DFT results

Task: estimate the r2SCAN result for Sr5Al9 (R-3m, rhombohedral).
Answer: dω_max/dP 9.6 cm-1/GPa, mode Grüneisen parameter of the highest-frequency phonon 1.34, γ_min for phonon modes with ω ≥ 50 cm-1 0.8 and bulk modulus of elasticity 46 GPa

Q: What does r2SCAN give for stannite CuZn2InS4 (I-42m, tetragonal)?
A: The dω_max/dP is 6.2 cm-1/GPa, the mode Grüneisen parameter of the highest-frequency phonon is 1.40, the γ_min for phonon modes with ω ≥ 50 cm-1 is -0.6 and the bulk modulus of elasticity is 76 GPa.

Q: What does r2SCAN give for ScCu2 (I4/mmm, tetragonal)?
A: The dω_max/dP is 3.8 cm-1/GPa, the mode Grüneisen parameter of the highest-frequency phonon is 1.61, the γ_min for phonon modes with ω ≥ 50 cm-1 is 1.41 and the bulk modulus of elasticity is 112 GPa.

Q: What does r2SCAN give for Li2P2S6 (C2/m)?
A: The dω_max/dP is 5.0 cm-1/GPa, the mode Grüneisen parameter of the highest-frequency phonon is 0.14, the γ_min for phonon modes with ω ≥ 50 cm-1 is 0.0 and the bulk modulus of elasticity is 18 GPa.

Task: estimate the r2SCAN result for LaOS (Cmce, orthorhombic).
Answer: dω_max/dP 4.7 cm-1/GPa, mode Grüneisen parameter of the highest-frequency phonon 0.86, γ_min for phonon modes with ω ≥ 50 cm-1 0.56 and bulk modulus of elasticity 93 GPa

Q: What does r2SCAN+rVV10 give for rock-salt BaSe (Fm-3m, cubic)?
A: The dω_max/dP is 5.8 cm-1/GPa, the mode Grüneisen parameter of the highest-frequency phonon is 2.10, the γ_min for phonon modes with ω ≥ 50 cm-1 is 2.1 and the bulk modulus of elasticity is 41 GPa.
In the lab, it shows a bulk modulus of 43 GPa (high-pressure x-ray diffraction).

Task: estimate the r2SCAN result for B1 HoSe.
Answer: dω_max/dP 4.0 cm-1/GPa, mode Grüneisen parameter of the highest-frequency phonon 1.95, γ_min for phonon modes with ω ≥ 50 cm-1 1.95 and bulk modulus of elasticity 90 GPa

Task: estimate the r2SCAN+rVV10 result for In2TeSe4 (I4/m).
Answer: dω_max/dP 4.4 cm-1/GPa, mode Grüneisen parameter of the highest-frequency phonon 0.45, γ_min for phonon modes with ω ≥ 50 cm-1 -0.5 and bulk modulus of elasticity 25 GPa

Q: What does r2SCAN+U give for triple perovskite Ba3CoNb2O9?
A: The dω_max/dP is 6.2 cm-1/GPa, the mode Grüneisen parameter of the highest-frequency phonon is 1.16, the γ_min for phonon modes with ω ≥ 50 cm-1 is 0.46 and the bulk modulus of elasticity is 147 GPa.

Q: What does r2SCAN give for ScAlCO (R-3m)?
A: The dω_max/dP is 5.6 cm-1/GPa, the mode Grüneisen parameter of the highest-frequency phonon is 1.37, the γ_min for phonon modes with ω ≥ 50 cm-1 is 0.7 and the bulk modulus of elasticity is 185 GPa.

Q: What does r2SCAN give for Zn3TeS2 (Cc)?
A: The dω_max/dP is 7.7 cm-1/GPa, the mode Grüneisen parameter of the highest-frequency phonon is 1.63, the γ_min for phonon modes with ω ≥ 50 cm-1 is -1.0 and the bulk modulus of elasticity is 66 GPa.

Q: What does r2SCAN+rVV10 give for orthorhombic antiperovskite Ba3GeO?
A: The dω_max/dP is 10.9 cm-1/GPa, the mode Grüneisen parameter of the highest-frequency phonon is 1.51, the γ_min for phonon modes with ω ≥ 50 cm-1 is -0.2 and the bulk modulus of elasticity is 42 GPa.